Calculated properties

YMoO3 in Pnma by r2SCAN -> total magnetic moment 0.00 μB per formula unit